Formula, Symmetry, Case, Functional, Remark, Result
Ga3Ir4Mn, #229, (211) surface, r²SCAN, -, surface energy 2.05 J/m²
Sn3Se4Te2, #164, +0.8% strain applied along the [11-20] axis, rVV10, doubtful: it relaxed to a cell whose proportions differ from the given one's by over 8%, "density of states within about 0.2 eV of the Fermi level 0.393 states/eV per atom; energy relative to the unstrained cell 0.257 meV/atom; uniaxial stress, positive in tension 0.346 GPa"
MgY in contact with 4H-SiC(0001), -, -, r2SCAN with HSE06 band edges, this method failed its lab check, electron barrier 1.08 eV; hole barrier 2.06 eV
SnCu8, #139, -, PET-OMat-S (machine-learned potential), -, volume 13.0 Å³ per atom
In4BiTe3, #139, -, r2SCAN+rVV10, -, states at Fermi level with spin-orbit coupling 0.36 per eV per atom
CuCl3, #12, -3.6% strain applied along the [001] axis, EV93, -, net magnetic moment 0.00 μB per atom
Zr6CO, #155, "(10-11) surface, terminated by Zr over C, Zr, Zr and Zr and, on the other side, terminated by Zr over O", r²SCAN, -, mean surface energy 1.95 J/m²; mean tensile surface stress averaged over directions 1.8 N/m
U3MgRb4O12, #229, -, HSE06, -, calculated band gap 3.97 eV
Fe2LaCaO6, #31, "(001) surface, terminated by 2 O over O", r²SCAN, -, mean surface energy 1.14 J/m²; mean tensile surface stress averaged over directions 1.9 N/m
TaC2O6, #1, -, r2SCAN+rVV10, -, volume 12.8 Å³ per atom
Er5C2Br9, P21/c, -, r2SCAN+rVV10 shifted to the HSE06 gap, -, refractive index at 589 nm (at 51° from c) 2.17; refractive index at 589 nm (along b) 2.26; refractive index at 589 nm (at 20° from a) 2.30
AlNb2Ta3, #65, -, r²SCAN, -, elastic constant (C44) 80.4 GPa; elastic constant (C55) 93.7 GPa; elastic constant (C66) 53.9 GPa